{"formula": "HfZn₅", "sg": "No. 216", "xc": "r2SCAN", "net magnetic moment [μB/formula unit]": 0.00}
{"formula": "LiNdSn₂O₆", "sg": "No. 26", "xc": "r2SCAN", "remark": "4f moments left out", "total magnetic moment per formula unit [μB]": 0.00}
{"formula": "Ti₂NbO₆", "sg": "No. 65", "xc": "r2SCAN", "magnetic moment per formula unit [μB]": 0.50}